ZrCaGeO$_{5}$ (P$\bar{1}$, No. 2), Ca vacancy migration, ion charge: 2, path: the easiest
functional: r2SCAN on a learned potential's paths
diffusion barrier: 2.18 eV

ordered ferroelectric Hf$_{0.5}$Zr$_{0.5}$O$_{2}$, Al hopping between interstitial positions, q=+3
functional: r2SCAN meta-GGA
energy barrier for migration along [1 0 0]: 2.22 eV
E$_{m}$ in the (0 1 0) plane (upper bound): 2.87 eV
upper-bound estimate of the three-dimensional migration energy barrier: 3.85 eV

ordered Ga$_{0.5}$Al$_{0.5}$N (P3m1, No. 156), N vacancy migration, ion charge: -3, path: the easiest
functional: r2SCAN on a learned potential's paths
diffusion barrier: 2.86 eV

GaP, Ta migration by the interstitial mechanism, zinc-blende, charge 0, unpaired electrons: 1
functional: RPA+ on HSE06's orbitals
remark: The search reached its limit of time before it had tried every likely hop, so a lower path is likelier than usual; If the spin changes on the way, to 3 unpaired electrons, the barrier in r2SCAN could be as low as 1.66 eV; If the spin changes on the way, to 3 unpaired electrons, the barrier in HSE06 could be as low as 1.70 eV; In earlier runs, with structures that HSE06 relaxed itself, its barrier was 1.95 eV, so r2SCAN's may not suit this or the later methods
migration energy barrier for 3D percolation: 2.24 eV